Computed values

Crystal & Symmetry & System & Functional & Remark & Result \\
\hline
ordered Cd$_{0.25}$Zn$_{0.75}$Se & R3m & +2.4% (11$\bar{2}$0) biaxial strain, out-of-plane dimension fixed & PET-OMAD-S (machine-learned potential) & - & lowest Γ-point phonon frequency excluding acoustic modes (imaginary reported as negative) 36.04 cm^-1 \\
LiNbCu4 & F-43m & - & DFT (r2SCAN) & - & lowest Γ-point phonon frequency excluding acoustic modes (imaginary reported as negative) 90.03 cm^-1 \\
Al$_{4}$RuZr$_{5}$ & P4/mmm & - & PET-MAD-S 1.6 (machine-learned potential) & - & lowest Γ-point phonon frequency excluding acoustic modes (imaginary reported as negative) 59.45 cm^-1 \\
CsHO & Cmc2$_{1}$ & (001) in-plane biaxial strain of +3% & DFT (r2SCAN) & - & lowest Γ-point phonon frequency excluding acoustic modes (imaginary reported as negative) 46.61 cm^-1; orientationally averaged electronic relative permittivity ε$_{r}$,∞ 2.719; n$_{∞}$ (orientational average) 1.649 \\
TaZrScO$_{6}$ & P4$_{2}$nm & (001) in-plane biaxial strain of -1.2% & DFT-PBEsol & - & lowest Γ-point phonon frequency excluding acoustic modes (imaginary reported as negative) 61.06 cm^-1 \\
WNi3Mg2 & P4/mmm & - & SevenNet-0 (machine-learned potential) & doubtful: it relaxed to a cell whose proportions differ from the given one's by over 8% & lowest Γ-point phonon frequency excluding acoustic modes (imaginary reported as negative) 81.80 cm^-1 \\
PdAuNb & Cmme & - & SevenNet-0 (machine-learned potential) & - & lowest Γ-point phonon frequency excluding acoustic modes (imaginary reported as negative) 49.00 cm^-1 \\
Sn$_{2}$ZrS$_{5}$Se & P3m1 & - & rVV10 & - & lowest Γ-point phonon frequency excluding acoustic modes (imaginary reported as negative) 23.12 cm^-1 \\
CuLaMgP$_{2}$ & P3m1 & - & PET-MAD-S 1.6 (machine-learned potential) & - & lowest Γ-point phonon frequency excluding acoustic modes (imaginary reported as negative) 94.60 cm^-1 \\
CuAgAu$_{2}$ & Cmmm & - & DFT-PBEsol & - & lowest Γ-point phonon frequency excluding acoustic modes (imaginary reported as negative) 38.67 cm^-1; total EPC strength λ 0.180; electronic mean free path ℓ at 300 K 31.92 nm \\
AlMn$_{2}$Si$_{2}$ & P$\bar{3}$m1 & - & MACE-MPA-0 (machine-learned potential) & not the ground state & lowest Γ-point phonon frequency excluding acoustic modes (imaginary reported as negative) 121.1 cm^-1 \\
KGa2F7 & Cmmm & - & DFT (r2SCAN) & - & lowest Γ-point phonon frequency excluding acoustic modes (imaginary reported as negative) 70.71 cm^-1; orientationally averaged electronic relative permittivity ε$_{r}$,∞ 2.260; n$_{∞}$ (orientational average) 1.504 \\
InCu$_{4}$Re & F$\bar{4}$3m & using the MnCu$_{4}$In cell parameters & DFT-PBEsol & - & lowest Γ-point phonon frequency excluding acoustic modes (imaginary reported as negative) 68.13 cm^-1 \\
Zn$_{2}$TiSi & P4/mmm & - & hybrid DFT (HSE06) & - & lowest Γ-point phonon frequency excluding acoustic modes (imaginary reported as negative) 155.1 cm^-1 \\
AlCuTa & Imma & - & EAM (force field) & doubtful: it relaxed to a cell whose proportions differ from the given one's by over 8% & lowest Γ-point phonon frequency excluding acoustic modes (imaginary reported as negative) -51.36 cm^-1 \\
AlNiAgTi & F$\bar{4}$3m & - & MACE-MPA-0 (machine-learned potential) & - & lowest Γ-point phonon frequency excluding acoustic modes (imaginary reported as negative) 87.56 cm^-1 \\
Ni3In2Bi & P6/mmm & - & DFT-PBEsol & - & lowest Γ-point phonon frequency excluding acoustic modes (imaginary reported as negative) 33.51 cm^-1 \\
In$_{2}$AsN & P4/mmm & - & PET-OMat-S (machine-learned potential) & - & lowest Γ-point phonon frequency excluding acoustic modes (imaginary reported as negative) -191.4 cm^-1 \\
Hg$_{3}$Te$_{2}$F$_{2}$ & I2$_{1}$3 & - & DFT-PBEsol & - & lowest Γ-point phonon frequency excluding acoustic modes (imaginary reported as negative) 14.59 cm^-1; orientationally averaged electronic relative permittivity ε$_{r}$,∞ 8.560; n$_{∞}$ (orientational average) 2.926; birefringence Δn (n$_{e}$ − n$_{o}$) 0.000 \\
Ba$_{3}$As$_{2}$ (barium arsenide) & P$\bar{3}$m1 & - & DFT-PBEsol & - & lowest Γ-point phonon frequency excluding acoustic modes (imaginary reported as negative) 66.55 cm^-1 \\
AgYTe$_{2}$ & Pmm2 & - & SevenNet-l3i5 (machine-learned potential) & - & lowest Γ-point phonon frequency excluding acoustic modes (imaginary reported as negative) -28.30 cm^-1 \\
MgSrRh4 & F-43m & - & PET-OMAD-S (machine-learned potential) & - & lowest Γ-point phonon frequency excluding acoustic modes (imaginary reported as negative) 54.01 cm^-1 \\
NiRh$_{2}$YB & P4/mmm & - & DFT-PBEsol & - & lowest Γ-point phonon frequency excluding acoustic modes (imaginary reported as negative) 98.26 cm^-1 \\
niobium germanium carbide MAX phase & - & - & HSE03 & - & lowest Γ-point phonon frequency excluding acoustic modes (imaginary reported as negative) 105.1 cm^-1 \\